DFT results

compound; symmetry; method; pressure derivative of the highest mode frequency [cm-1/GPa]; Grüneisen parameter of the highest-frequency mode; minimum Grüneisen coefficient of vibrational modes with wavenumbers of at least 50 cm-1; bulk modulus B [GPa]
HfNiSi; Pnma, No. 62; r2SCAN meta-GGA; 3.5; 1.57; 1.3; 183
Ba₃In₂O₆; I4/mmm, No. 139; r2SCAN meta-GGA; 6.3; 1.12; 0.45; 100